YFe₆Al₆ (space group Immm, no. 71)
functional: r2SCAN
unit cell volume (26 atoms): 368.9 Å³

TiNbO₄ (space group I4̄m2, no. 119)
functional: r2SCAN
unit cell volume: 148.9 Å³
number of formula units Z: 2
volume per atom: 12.40 Å³

YAgSSe (space group P2₁, no. 4)
functional: MACE-MPA-0+D3(BJ) (machine-learned potential)
unit cell volume (8 atoms): 178.6 Å³

CsCaCuSe2 (space group Cmme)
functional: PET-OMat-S (machine-learned potential)
unit cell volume: 690.5 Å³
number of formula units Z: 4
volume per atom: 34.53 Å³

C₂₃H₆F₁₀O₂S₂ (space group P1̄, no. 2)
functional: PET-MAD-S 1.6+D3(BJ) (machine-learned potential)
remark: doubtful: the cell isn't fully relaxed
unit cell volume (Z = 2): 987.4 Å³
volume per atom: 11.48 Å³

BaSr(O2)2 (space group C2/m)
functional: r2SCAN
unit cell volume: 183.0 Å³
number of atoms in the cell: 12
volume per atom: 15.25 Å³

MgWCo₄Ga₂ (space group P4/mmm, no. 123)
functional: r2SCAN
unit cell volume: 99.48 Å³
number of formula units Z: 1

LiCoS2 (space group I-42d)
functional: r2SCAN
unit cell volume: 298.6 Å³
number of formula units Z: 4
volume per atom: 18.66 Å³